Task: estimate the PET-OMat result for LuU4N5 (space group I4/mmm).
Answer: thermal pressure coefficient at room temperature from a machine-learning potential 3.61 MPa/K

Q: What does PET-OMAD give for ReWTi2 (space group Fm-3m)?
A: The thermal pressure coefficient at room temperature from a machine-learning potential is 4.33 MPa/K.

Q: What does PET-OMAD give for Al2RuTc (space group Fm-3m)?
A: The thermal pressure coefficient at room temperature from a machine-learning potential is 5.71 MPa/K.

Task: estimate the PET-MAD result for ZnLaPO (space group P4/nmm).
Answer: thermal pressure coefficient at room temperature from a machine-learning potential 2.29 MPa/K

Q: What does PET-OMAD give for NbCaN2 (space group R-3m)?
A: The thermal pressure coefficient at room temperature from a machine-learning potential is 4.77 MPa/K.

Q: What does PET-MAD give for IrLaP (space group I41md)?
A: The thermal pressure coefficient at room temperature from a machine-learning potential is 3.71 MPa/K.

Task: estimate the PET-OMAD result for NbSiAs (space group P4/nmm).
Answer: thermal pressure coefficient at room temperature from a machine-learning potential 4.27 MPa/K

Task: estimate the PET-OMAD result for PbHgSr (space group P63mc).
Answer: thermal pressure coefficient at room temperature from a machine-learning potential 2.88 MPa/K

Q: What does PET-OMAD give for Ga2Zn3K4Sb3 (space group P-6m2)?
A: The thermal pressure coefficient at room temperature from a machine-learning potential is 1.82 MPa/K.

Q: What does PET-OMat give for Bi2NdLiNa2 (space group P3m1)?
A: The thermal pressure coefficient at room temperature from a machine-learning potential is 0.72 MPa/K.

Task: estimate the PET-OMAD result for BiAuNa2 (space group Cmcm).
Answer: thermal pressure coefficient at room temperature from a machine-learning potential 2.71 MPa/K

Task: estimate the PET-OMat result for MnBO3 (space group C2/c).
Answer: thermal pressure coefficient at room temperature from a machine-learning potential 3.02 MPa/K

Q: What does PET-OMAD give for barium zirconium borate (space group R-3)?
A: The thermal pressure coefficient at room temperature from a machine-learning potential is 2.25 MPa/K.

Task: estimate the PET-OMAD result for ZrCaN2 (space group R-3m).
Answer: thermal pressure coefficient at room temperature from a machine-learning potential 4.26 MPa/K

Task: estimate the PET-OMAD result for Bi2TlNa (space group P4/mmm).
Answer: thermal pressure coefficient at room temperature from a machine-learning potential 2.90 MPa/K

Task: estimate the PET-OMat result for Dy2NiAs2 (space group R-3m).
Answer: thermal pressure coefficient at room temperature from a machine-learning potential 2.87 MPa/K

Q: What does PET-OMat give for Cs2KVF6 (space group Fm-3m)?
A: The thermal pressure coefficient at room temperature from a machine-learning potential is 2.68 MPa/K.

Task: estimate the PET-OMat result for RuYSi3 (space group I4mm).
Answer: thermal pressure coefficient at room temperature from a machine-learning potential 3.71 MPa/K

Task: estimate the PET-OMAD result for β-B2O3 (space group Cmc21).
Answer: thermal pressure coefficient at room temperature from a machine-learning potential 4.92 MPa/K